First-principles data

CrO3 (chromium oxide) (Pnma, No. 62) | r2SCAN+rVV10 shifted to the HSE06 gap | refractive index in the long-wavelength limit: 2.25 | electronic part of the relative permittivity (εel): 5.09 | 589 nm refractive index: 2.40 | static electronic birefringence: 0.239 | double refraction for 589 nm light: 0.245 | photon energy hν at the 1 per micron onset of direct absorption: 3.00 eV [expt.: CrO3 (Ama2): refractive index 1.722 (film, at 248 nm)]
PtSbTe (Pmn21, No. 31) | r2SCAN+rVV10 | Pt 5d electron count per atom (filled states): 8.9 | barycentre of the filled part of the Pt 5d band referenced to the Fermi energy: -4.27 eV | Sb 5s electron count per atom (filled states): 1.8 | barycentre of the filled part of the Sb 5s band referenced to the Fermi energy: -9.86 eV | Sb 5p electron count per atom (filled states): 3.1 | barycentre of the filled part of the Sb 5p band referenced to the Fermi energy: -4.21 eV
spessartine garnet Mn3Al2Si3O12 | optB88-vdW | stiffness matrix element C33: 285 GPa | stiffness matrix element C44: 81.9 GPa | stiffness matrix element C66: 81.9 GPa [expt.: C44 95.2 GPa (spessartite, garnet, single crystal, 298 K, 95 mol% spessartite)]
W-Pd compound WPd12 (Im-3, No. 204) | r²SCAN | crystallographic density Dx: 12.03 g/cm³ | energy relative to competing phases: 69 meV/atom | atomization energy per atom: 4.40 eV/atom | DOS(EF): 0.76 per eV per atom
BaSr2Tc2O7 (barium strontium technetium oxide) (I4/mmm, No. 139) | r²SCAN | largest atom-resolved magnetic moment: 1.49 Bohr magnetons | saturation magnetisation μ_0M_s: 0.00 T | E(lowest non-FM order) − E(FM): -350 meV per magnetic atom
La-Zn-Al compound La2Zn15Al2 (R-3m, No. 166) | r²SCAN | La 5d projected DOS at the Fermi level (states/eV per La atom): 0.49 | La 4f projected DOS at the Fermi level (states/eV per La atom): 0.098 | Zn 3d projected DOS at the Fermi level (states/eV per Zn atom): 0.005 | Al 3p projected DOS at the Fermi level (states/eV per Al atom): 0.18
C12H20Cl2N2O2Pd (P21) | r2SCAN+rVV10 | C 2p electron count per atom (filled states): 2.8 | C 2p-band center vs. VBM (occupied states): -4.85 eV | O 2p electron count per atom (filled states): 4.2 | O 2p-band center vs. VBM (occupied states): -5.48 eV | Cl 3p electron count per atom (filled states): 5.5 | Cl 3p-band center vs. VBM (occupied states): -1.65 eV
stannite Cu2ZnSnS4, face: (0 0 1) | a learned potential, on slabs that it relaxed and DFT didn't | area-weighted surface energy of the Wulff shape (MLIP-relaxed slabs, no DFT relaxation): 0.66 J/m² | surface area share of the dominant form in the equilibrium morphology (slabs relaxed by ML potential, not DFT): 32 % | flatness of the equilibrium crystal shape from slabs relaxed with a machine-learning potential rather than DFT: 1.49 | elongation of the Wulff construction from slabs optimized with a machine learning interatomic potential but not with DFT: 1 | sphericity Ψ of the Wulff construction from slabs optimized with a machine-learned interatomic potential and not with DFT: 0.93 | area fraction of {001} facets in the Wulff shape (MLIP-relaxed slabs, no DFT relaxation): 30.1 %
La2MnFeO6 (lanthanum manganese iron oxide) (P-1, No. 2) | HSE06 | size of the largest magnetic moment inside any iron atomic sphere: 3.34 Bohr magnetons | size of the largest magnetic moment inside any manganese atomic sphere: 2.80 Bohr magnetons
SrIr2Ge2 (strontium iridium germanide) (I4/mmm, No. 139), free carriers (electrons) | r2SCAN+SOC (remark: The undoped crystal's own electrons and holes change the coefficient by 10 μV/K or more up to 10²¹ per cm³ at 300 K, up to 10²¹ at 600 K and up to 10²¹ at 900 K, and the second set's often at heavier doping and lower temperature too. Those values hang on the overlap, and on giving electrons and holes the same relaxation time. HSE06 gives these bands no gap) | Seebeck coefficient (1e+18 cm⁻³ doping, 600 K): -1 uV/K | Seebeck coefficient (1e+19 cm⁻³ doping, 600 K): -1 uV/K | Seebeck coefficient (1e+20 cm⁻³ doping, 600 K): -1 uV/K | Seebeck coefficient (1e+21 cm⁻³ doping, 600 K): -1 uV/K
ZrTiMo2S8 (zirconium titanium molybdenum sulfide) (Cm, No. 8) | GFN1-xTB (tight binding) (remark: doubtful: it relaxed to a cell whose proportions differ from the given one's by over 8%) | incompressibility: 49 GPa
BeTe(110) (F-43m) with a HfTe2(0001) (P-3m1) overlayer | r2SCAN+rVV10 with HSE06 band edges (remark: this method failed a lab check: a barrier's change between two metals on one substrate) | n-type Schottky barrier height: 1.70 eV | p-type Schottky barrier height: 0.686 eV